Task: estimate the r2SCAN+U shifted to the HSE06 gap result for K2Ni2Mo3O12 (P21/c, No. 14).
Answer: direct absorption onset at α = 1 μm⁻¹ 4.48 eV, calculated absorption onset relative to the band gap 0.14 eV, direct absorption onset at α = 10 μm⁻¹ 4.81 eV, linear absorption coefficient (direct transitions, 589 nm) 0.00 per μm and ideal PCE at 0.5 μm absorber thickness (direct transitions only) 0.0 %

Task: estimate the r²SCAN result for SrNiC2 (Amm2, No. 38).
Answer: phonon free energy at 50 K 72 meV per atom, phonon free energy at 100 K 71 meV per atom, phonon free energy at 200 K 60 meV per atom, phonon free energy at 298 K 42 meV per atom, phonon free energy at 600 K -50 meV per atom and phonon free energy at 1000 K -225 meV per atom

Task: estimate the HSE06 + SOC result for the junction between Si and Ge, pseudomorphic on Ge(001).
Answer: ΔEc (Ge relative to Si) 0.769 eV, ΔEv (Si relative to Ge) -0.522 eV, calculated Eg(Si) 0.469 eV and calculated Eg(Ge) 0.716 eV
As measured, the interface of Ge with Si has a valence band offset of 0.78 eV (Ge's edge is the higher, unstrained, derived from SiGe alloys assuming core levels as reference, spatially resolved EELS). As measured, the interface of Si with Ge has a conduction band offset of 0.05 eV (in size, (001) face, Ge deposited by CVD on (001) Si, probably not pseudomorphic, reverse-bias capacitance).

Q: What does r2SCAN+rVV10 give for Cs2ZrBr4F2 (C2/m, No. 12)?
A: The distance to the convex hull is 55 meV per atom, the atomization energy per atom is 4.19 eV atom⁻¹ and the mass density is 4.30 g cm⁻³.

Q: What does r2SCAN+rVV10 give for CuAuAl2Te4 (I-4, No. 82)?
A: The energy spacing of the two uppermost valence bands is 0.01 eV.

Task: estimate the HSE06 result for SrCaAg2 (Amm2, No. 38).
Answer: calculated band-gap energy 0.0 eV

Task: estimate the HSE06 result for CoCrTeO6 (P-31c).
Answer: calculated band-gap energy 0.9 eV

Q: What does r²SCAN give for Sr3Al3N5 (P-1, No. 2)?
A: The one-dimensional rms displacement of Sr atoms at 298 K is 0.087 Å, the one-dimensional rms displacement of Al atoms at 298 K is 0.065 Å and the one-dimensional rms displacement of N atoms at 298 K is 0.079 Å.

Q: What does r2SCAN+rVV10 give for Fm-3m Co(100) on I4/mmm TiAl3(001)?
A: The work of separation (WoS) is 4.27 J m-2 and the shortest film–substrate distance is 2.40 Å.

Q: What does r2SCAN + SOC give for BaCa(O2)2 (P-1, No. 2)?
A: The SOC-corrected r2SCAN band gap is 3.11 eV.

Task: estimate the r2SCAN+rVV10 result for glassy Ti0.63Hf0.37O2 (remark: a learned potential made the glass; this method failed its lab check; its conductivities tend to be low).
Answer: Allen–Feldman thermal conductivity κAF at T = 600 K 1.16 W m-1 K-1

Task: estimate the r2SCAN+U result for K2NpSnBr8 (P2/m).
Answer: net spin moment 0.2 μ_B/atom

Q: What does HSE06 give for Pb3CdTeSe3 (Pm-3m, No. 221)?
A: The calculated band-gap energy is 0.0 eV.

Q: What does HSE06 give for AuAlS2 (P63/mmc, No. 194)?
A: The calculated band-gap energy is 2.4 eV.

Task: estimate the r²SCAN result for raspite-type PbWO4.
Answer: static k value 23
Experimentally, PbWO4 (I41/a) has a static permittivity of 21.4 (ceramic, microwave frequency).

Task: estimate the r2SCAN+rVV10 result for Y4N3 (R-3m, No. 166).
Answer: atomic volume 17 Å^3/atom

Task: estimate the r2SCAN+rVV10 result for FrSnSe3 (P-1, No. 2).
Answer: calculated band-gap energy 1.4 eV

Task: estimate the r²SCAN result for ScRhIrZn (F-43m).
Answer: ε2 at 0.5 eV excluding the intraband (Drude) term 51, ε2 at 0.75 eV excluding the intraband (Drude) term 18, ε2 at 1 eV excluding the intraband (Drude) term 13, ε2 at 1.25 eV excluding the intraband (Drude) term 18, ε2 at 1.5 eV excluding the intraband (Drude) term 24 and ε2 at 2 eV excluding the intraband (Drude) term 16

Q: What does PBEsol give for Rb2PdF5 (P4/mmm, No. 123) (at 7.5 GPa)?
A: The lowest ω_opt(Γ) (< 0 if imaginary) is 75.47 cm⁻¹.

Task: estimate the r2SCAN+rVV10 result for Ga4PAs2Sb (Amm2, No. 38) (remark: doubtful: the gap is so narrow that the bands may be inverted).
Answer: hole conductivity effective mass (directional harmonic mean) 0.102 m0

Task: estimate the r²SCAN result for Ti2CoPdCu2Al2 (P-4m2, No. 115).
Answer: net spin moment 0.0 μ_B/atom

Task: estimate the PBEsol+DMFT result for neutral interstitial cobalt in SrCoAsO6 (P312, No. 149) (27-atom cell).
Answer: largest long-lived d-shell local moment in the paramagnetic state 0.981 μ_B and largest equal-time local magnetic moment of any d shell 1.526 μ_B

Task: estimate the r2SCAN with HSE06 band edges result for aluminum replacing zinc in ZnGeAsP (Cc, No. 9) (in the growth that favours it most).
Answer: defect formation energy at the valence band maximum (q = +1) -0.22 eV and defect formation energy at the valence band maximum (q = 0) 1.37 eV

Task: estimate the r²SCAN result for CuNiSe2 (P-1, No. 2).
Answer: C11 128 GPa, C12 53.9 GPa, C13 69.3 GPa, C22 92.4 GPa, C23 22.3 GPa and C33 108 GPa

Task: estimate the r2SCAN+D4+SOC result for MgHgZnCdTe4 (Cm, No. 8) (-1% biaxial strain in the (010) plane).
Answer: atomic volume 32 Å^3/atom

Q: What does r2SCAN+rVV10 give for UHTeI (R3m)?
A: The net spin moment is 0.0 μ_B/atom.

Q: What does r²SCAN give for LiBiW2O8 (P2/c, No. 13)?
A: The distance to the convex hull is 0.0 meV per atom, the atomization energy per atom is 5.72 eV atom⁻¹, the mass density is 7.74 g cm⁻³ and the formation enthalpy with spin-orbit coupling is -2.117 eV atom⁻¹.

Q: What does HSE06 give for CaCd(CN2)2 (R-3m)?
A: The net spin moment is 0.0 μ_B/atom.

Task: estimate the r²SCAN result for SrVTeO6 (P312, No. 149) (at 300 K).
Answer: lattice thermal conductivity 3.2 W m-1 K-1, lattice contribution to thermal conductivity in the isotopically pure limit 3.3 W m-1 K-1, lattice thermal conductivity at a grain size of 100 nm 2.6 W m-1 K-1, thermal diffusivity of the lattice 1.4 mm²/s, CV per unit volume 2.26 MJ/(m³ K) and heat-capacity-weighted anharmonic linewidth-to-frequency ratio in percent 3.7

Q: What does r²SCAN give for Zr8CoNi2 (I4/mmm, No. 139)?
A: The Zr–Co nearest-neighbor distance is 2.74 Å and the Zr–Ni nearest-neighbor distance is 2.76 Å.

Q: What does HSE06 give for Cd5Se4S (P3m1, No. 156)?
A: The calculated band-gap energy is 1.6 eV.

Q: What does r2SCAN + SOC give for arsenopyrite-type RhP2 (P21/c, No. 14) (remark: The undoped crystal's own electrons and holes change the coefficient by 10 μV/K or more up to 10¹⁹ per cm³ at 600 K and up to 10¹⁹ at 900 K, and the second set's often at heavier doping and lower temperature too. Those values hang on the gap, and on giving electrons and holes the same relaxation time. r2SCAN usually makes a gap too narrow. HSE06 gives these bands a gap of 0.81 eV)?
A: The σ/τ at zero doping and T = 300 K is 0.00068 ×10¹⁸ per Ω m s, the σ/τ at zero doping and T = 600 K is 0.17 ×10¹⁸ per Ω m s and the σ/τ at zero doping and T = 900 K is 1.4 ×10¹⁸ per Ω m s.